Computed values

[r²SCAN+D3(BJ)-ATM] rhombohedral GaCu3Sc2 (space group R-3m), silicon atom occupying a gallium lattice site, 1 in 4: substitution energy = -0.39 eV
[r²SCAN+rVV10] tetragonal NbScAs (space group P4/nmm), hafnium atom occupying a scandium lattice site, 1 in 8: substitution energy = 0.44 eV
[r²SCAN+rVV10] orthorhombic ordered CsLi2As0.5Sb0.5 (space group Pmm2), zinc atom occupying a lithium lattice site (next to 1 As, 3 Li and 2 Sb), 1 in 16: substitution energy = 1.36 eV
[HSE06 hybrid DFT] B8 AlAs, manganese atom occupying an aluminum lattice site, 1 in 18 (remark: doubtful: it includes the strain energy of another functional's geometry): substitution energy = 0.02 eV
[r²SCAN+rVV10] orthorhombic RhPd3Y2Ge4 (space group C222), nickel atom occupying a palladium lattice site (4-fold site), 1 in 9 (remark: doubtful: it includes the strain energy of another functional's geometry): substitution energy = 0.39 eV
[HSE06 hybrid DFT] TlTi2C MAX phase, silicon atom occupying a carbon lattice site, 1 in 8 (remark: doubtful: it includes the strain energy of another functional's geometry): substitution energy = 3.18 eV
[DFT (PBEsol)] rhombohedral CoBaSe2O8 (space group R-3), nitrogen atom occupying an oxygen lattice site (4-fold site), 1 in 24: substitution energy = 4.06 eV
[r2SCAN meta-GGA] orthorhombic Ag3Pd13 (space group Amm2), copper atom occupying a palladium lattice site (site 5 of 7), 1 in 26: substitution energy = -0.10 eV
[r²SCAN+rVV10] monoclinic Co4Si5 (space group P21/m), ruthenium atom occupying a cobalt lattice site (site 1 of 4), 1 in 16: substitution energy = 0.21 eV
[r2SCAN meta-GGA] Pd2Si (space group P31m), Co substituting for Si (site 2 of 2), 1 in 9: substitution energy = 2.18 eV
[DFT (PBEsol)] In3GaPAs3 (space group P3m1), Si substituting for As (next to 3 Ga and 1 In), 1 in 12: substitution energy = 1.20 eV
[HSE06 hybrid DFT] cubic InNbTi2 (space group Fm-3m), lead atom occupying an indium lattice site, 1 in 8: substitution energy = 0.18 eV
[DFT (PBEsol)] rhombohedral In7Te10 (space group R32), titanium atom occupying an indium lattice site (site 1 of 3), 1 in 14: substitution energy = 0.93 eV
[DFT (PBEsol)] InGaN2 (space group Pm), Zn substituting for Ga (site 2 of 3), 1 in 6: substitution energy = 2.21 eV
[HSE06 hybrid DFT] tetragonal ordered Hf0.25Zr0.25Ti0.5N (space group P4mm), lead atom occupying a titanium lattice site (site 2 of 2), 1 in 8 (remark: doubtful: it includes the strain energy of another functional's geometry): substitution energy = 7.84 eV
[PET-OMAD-S (machine-learned potential)] Hg5ZnTe6 (space group P3m1), Cd substituting for Hg (site 3 of 5), 1 in 15: substitution energy = -0.47 eV
[DFT (PBEsol)] orthorhombic LiCs2PO4 (space group Cmc21), magnesium atom occupying a lithium lattice site, 1 in 4: substitution energy = 1.86 eV
[PET-MAD-S 1.6 (machine-learned potential)] orthorhombic CdCu2Ca5 (space group Fmmm), lithium atom occupying a cadmium lattice site, 1 in 4: substitution energy = 1.00 eV
[HSE06 hybrid DFT] Ti3Cu4Al (space group Pmm2), Pd substituting for Cu (site 3 of 3), 1 in 16: substitution energy = -1.23 eV
[rVV10] trigonal SbTe (space group P-3m1), arsenic atom occupying an antimony lattice site (site 1 of 3), 1 in 24: substitution energy = 0.36 eV
[r²SCAN+rVV10] 4Hb-TaSe2 (space group P63/mmc), iron atom occupying a tantalum lattice site (site 2 of 2), 1 in 12: substitution energy = 2.21 eV
[DFT (PBEsol)] rhombohedral Cu2RhBa2 (space group R-3m), nickel atom occupying a copper lattice site, 1 in 14: substitution energy = -0.18 eV
[HSE06 hybrid DFT] monoclinic AlGaIn4Sb6 (space group C2), silicon atom occupying an indium lattice site (site 2 of 4), 1 in 12: substitution energy = 1.05 eV
[DFT-LDA] Ga8P3As5 (space group Cm), N substituting for P (site 3 of 3), 1 in 6 (remark: doubtful: it includes the strain energy of another functional's geometry): substitution energy = 0.77 eV